{"formula": "Ca₂Rh₃PdSn₄", "sg": "P-4m2, tetragonal", "xc": "DFT (r2SCAN)", "C_abs/V of a small sphere in water (400–700 nm) [μm²/μm³]": 31, "C_abs/V of a small sphere in water (700–1350 nm) [μm²/μm³]": 5.5}
{"formula": "BaAu₂Sb₂", "sg": "P4/nmm, tetragonal", "xc": "r²SCAN+rVV10", "C_abs/V of a small sphere in water (400–700 nm) [μm²/μm³]": 17, "C_abs/V of a small sphere in water (700–1350 nm) [μm²/μm³]": 7.7}